formula  space group  method  result
KNiPuS3  Cmcm  DFT-r2SCAN  absolute value of the nuclear quadrupole coupling constant of nickel 43.3 MHz; highest ν_NQR(Ni) 22.0 MHz
V4Fe3Ru  P4/mmm  DFT-r2SCAN  absolute value of the nuclear quadrupole coupling constant of ruthenium 8.71 MHz; highest ν_NQR(Ru) 2.61 MHz
Fr2LiTaS4  Fddd  r2SCAN+rVV10  absolute value of the nuclear quadrupole coupling constant of sulfur 1.47 MHz; highest ν_NQR(S) 0.780 MHz
BiAlO3  Pmc2_1  DFT-r2SCAN  absolute value of the nuclear quadrupole coupling constant of aluminum 4.61 MHz; highest ν_NQR(Al) 1.38 MHz
Rb2KV2F7  I4/mmm  r2SCAN+U  absolute value of the nuclear quadrupole coupling constant of potassium 0.254 MHz; highest ν_NQR(K) 0.127 MHz; vanadium electric field gradient (V_zz) -0.79 ×10²¹ V/m²; EFG asymmetry parameter η at the V site 0.00; absolute value of the nuclear quadrupole coupling constant of vanadium 0.996 MHz; highest ν_NQR(V) 0.213 MHz
HfNi4Si2  P4_2/mnm  DFT-r2SCAN  absolute value of the nuclear quadrupole coupling constant of nickel 3.07 MHz; highest ν_NQR(Ni) 1.54 MHz; silicon electric field gradient (V_zz) -1.21 ×10²¹ V/m²; EFG asymmetry parameter η at the Si site 0.27
Ca2Cu2ThS5  C2/m  DFT-r2SCAN  absolute value of the nuclear quadrupole coupling constant of copper 5.85 MHz; highest ν_NQR(Cu) 2.92 MHz; thorium electric field gradient (V_zz) 10.4 ×10²¹ V/m²; EFG asymmetry parameter η at the Th site 0.59; absolute value of the nuclear quadrupole coupling constant of thorium 783 MHz; highest ν_NQR(Th) 222 MHz
Mg2ScCr3Se8  R-3m  DFT-r2SCAN  absolute value of the nuclear quadrupole coupling constant of scandium 3.92 MHz; highest ν_NQR(Sc) 0.839 MHz; chromium electric field gradient (V_zz) 1.04 ×10²¹ V/m²; EFG asymmetry parameter η at the Cr site 0.16; absolute value of the nuclear quadrupole coupling constant of chromium 3.79 MHz; highest ν_NQR(Cr) 1.90 MHz
TiCrP  P-62m  DFT-r2SCAN  absolute value of the nuclear quadrupole coupling constant of chromium 10.8 MHz; highest ν_NQR(Cr) 5.43 MHz
LaHTe  P-6m2  DFT-r2SCAN  absolute value of the nuclear quadrupole coupling constant of hydrogen 0.023 MHz; highest ν_NQR(H) 0.017 MHz; tellurium electric field gradient (V_zz) 6.73 ×10²¹ V/m²; EFG asymmetry parameter η at the Te site 0.00
CaMg14Zr  P4/mmm  DFT-r2SCAN  absolute value of the nuclear quadrupole coupling constant of zirconium 3.03 MHz; highest ν_NQR(Zr) 0.909 MHz
MgPdSn2  P2_1/m  DFT-r2SCAN  absolute value of the nuclear quadrupole coupling constant of palladium 19.9 MHz; highest ν_NQR(Pd) 5.52 MHz; tin electric field gradient (V_zz) 7.15 ×10²¹ V/m²; EFG asymmetry parameter η at the Sn site 0.25
CaPd5Bi2  Immm  DFT-r2SCAN  absolute value of the nuclear quadrupole coupling constant of bismuth 528 MHz; highest ν_NQR(Bi) 87.3 MHz
Ni2CuB  C2/m  DFT-r2SCAN  absolute value of the nuclear quadrupole coupling constant of boron 0.212 MHz; highest ν_NQR(B) 0.106 MHz
Tl2RhCl6  R-3  r2SCAN+rVV10  absolute value of the nuclear quadrupole coupling constant of chlorine 33.9 MHz; highest ν_NQR(Cl) 17.0 MHz
Sr2InBi4  I4/mmm  r2SCAN+rVV10  absolute value of the nuclear quadrupole coupling constant of indium 96.4 MHz; highest ν_NQR(In) 16.1 MHz; bismuth electric field gradient (V_zz) -73.1 ×10²¹ V/m²; EFG asymmetry parameter η at the Bi site 0.61; absolute value of the nuclear quadrupole coupling constant of bismuth 746 MHz; highest ν_NQR(Bi) 120 MHz